Simulation summary

According to DFT (r2SCAN), a (103)-oriented surface of Co$_{2}$O(PO$_{4}$) in I4$_{1}$/amd, No. 141 (outermost layer O, subsurface Co and O) has a workfunction of 6.25 eV.

At the DFT (r2SCAN) level, ScAl$_{2}$Si$_{2}$ (10$\bar{1}$1) in P$\bar{3}$m1, No. 164 (9.3 Å thick) shows a workfunction of 3.67 eV.